Calculated properties

formula, space group, method, result
V2B3, Cmcm, r²SCAN+rVV10, volume of the unit cell 163.9 Å³; number of atoms in the cell 20
Al₂O₆PbSn, Pmm2, SevenNet-l3i5 (machine-learned potential), volume of the unit cell (10 atoms) 181.4 Å³
Mg₆S₅, C2/m, r²SCAN, volume of the unit cell 407.7 Å³; number of atoms in the cell 22; volume per atom 18.53 Å³
IrMoRuSi₃, Pmm2, BEEF-vdW, volume of the unit cell (6 atoms) 96.56 Å³; volume per atom 16.09 Å³
RbYIn2Cl6, R3, r²SCAN, "volume of the unit cell (hexagonal axes, 30 atoms) 1025 Å³"
Na2MoCl3Br3, R3m, PET-OMat-S (machine-learned potential), volume of the unit cell (hexagonal axes) 838.9 Å³; number of atoms in the cell 27
ClCu₂Sr₂, P6̄m2, r²SCAN, volume of the unit cell (Z = 1) 129.8 Å³
R8 Ge, R-3, PBEsol, "volume of the unit cell (hexagonal axes, 24 atoms) 492.0 Å³"
FeNiSi₂Y, I4̄m2, PBEsol, volume of the unit cell 144.1 Å³; number of atoms in the cell 10
C3H5N5, P21/c, HSE06+D3(BJ), volume of the unit cell 471.4 Å³; number of formula units Z 4
Ge₆NbTa₂, C222, PBE, volume of the unit cell (Z = 2) 294.9 Å³
Nb2Ni3Si, P4332, r²SCAN, volume of the unit cell (Z = 4) 309.8 Å³
Ba₂Pt₃, R3̄m, BEEF-vdW, "volume of the unit cell (hexagonal axes, Z = 3) 445.9 Å³"
Mo2Re2S7Se, P3m1, r²SCAN+D3(BJ), volume of the unit cell 216.2 Å³; number of formula units Z 1
AuIrZnZr, I4̄m2, HSE06, volume of the unit cell (Z = 2) 130.8 Å³
Cu₂S₄ZnZr, I4̄2m, PET-OMat-S (machine-learned potential), volume of the unit cell (16 atoms) 323.5 Å³; volume per atom 20.22 Å³
BaFSbZn, P4/nmm, PET-MAD-S 1.6 (machine-learned potential), volume of the unit cell (Z = 2) 192.6 Å³; volume per atom 24.07 Å³
Mo₄NbTa, P3̄m1, PET-OMat-S (machine-learned potential), volume of the unit cell 99.09 Å³; number of formula units Z 1; volume per atom 16.52 Å³
ordered Ta₃Te₀.₅S₁.₅, Amm2, vdW-DF3-opt2, volume of the unit cell (20 atoms) 380.8 Å³
Cs3Co2O5, Pm, r²SCAN+U, volume of the unit cell (20 atoms) 412.8 Å³
AlAuO₃, C2/c, PBE, volume of the unit cell (20 atoms) 238.9 Å³; volume per atom 11.94 Å³
CMo₂Si₂Sm, P4/mmm, r²SCAN, volume of the unit cell (Z = 1) 95.04 Å³
D022 TiAl3, I4/mmm, "PET-MAD (a learned potential that was trained on r²SCAN), at its own relaxed structure and not DFT's", volume of the unit cell (Z = 2) 125.1 Å³; volume per atom 15.64 Å³
AsGaHNa, P6₃mc, PBEsol, volume of the unit cell (8 atoms) 147.4 Å³